First-principles data

linear response in r²SCAN gives orthorhombic LuPt<sub>5</sub> in No. 65 an electron-phonon mass enhancement parameter λ at the r2SCAN level of 0.48.